First-principles data

Compound  Space group  Theory  Result
Na2IrO3  C2/m  PBE0  volume of the conventional unit cell (Z = 4) 269.8 Å³
CdMg5S6  Cmm2, orthorhombic  rev-vdW-DF2  volume of the conventional unit cell 488.5 Å³; number of formula units Z 2; volume per atom 20.36 Å³
KIrS2  R3m, rhombohedral  r²SCAN  volume of the conventional unit cell (hexagonal axes) 242.0 Å³; number of formula units Z 3
AlNb2N3  R-3m, rhombohedral  r²SCAN  volume of the conventional unit cell (hexagonal axes, Z = 3) 177.7 Å³
Pt8Cu3AgGa4  Immm  PET-OMAD-S (machine-learned potential)  volume of the conventional unit cell (Z = 2) 450.3 Å³
TiNiSi4  F222  r²SCAN  volume of the conventional unit cell (Z = 4) 313.4 Å³
2H-CuInO2  P63/mmc, hexagonal  PBEsol  volume of the conventional unit cell (Z = 2) 108.3 Å³; volume per atom 13.54 Å³
Ti3P2S3  P-62m  PET-OMat-S (machine-learned potential)  volume of the conventional unit cell (8 atoms) 135.9 Å³
BaMg2As2O8  R-3  r²SCAN  volume of the conventional unit cell (hexagonal axes) 507.0 Å³; number of formula units Z 3
TiNbRuCo  P4mm, tetragonal  PBE  volume of the conventional unit cell (Z = 1) 58.50 Å³
Be2Ga2O5  C2221, orthorhombic  r²SCAN  volume of the conventional unit cell 312.5 Å³; number of atoms in the cell 36
NaCl-type MgSe  -  r2SCAN+D3(BJ)  volume of the conventional unit cell (Z = 4) 160.5 Å³
VTiSi4  F222, orthorhombic  r²SCAN  volume of the conventional unit cell (Z = 4) 316.7 Å³
ZrAl2  P6/mmm, hexagonal  SevenNet-l3i5 (machine-learned potential)  volume of the conventional unit cell 53.77 Å³; number of formula units Z 1; volume per atom 17.92 Å³
Mg2NiIn3  Cmcm, orthorhombic  r²SCAN  volume of the conventional unit cell 516.0 Å³; number of formula units Z 4; volume per atom 21.50 Å³
TaSnSe2  P-6m2  SCAN+rVV10  volume of the conventional unit cell (Z = 1) 92.78 Å³; volume per atom 23.20 Å³